Calculated properties

- thallium plutonium hafnium selenide Tl$_{2}$Pu$_{2}$HfSe$_{6}$ (C2/m, #12): r2SCAN+rVV10 effective density of valence states at 300 K 1.9e+19 per cm³, distance to the next valence band of its spin 0.16 eV, distance to the valence top of the other spin 0.61 eV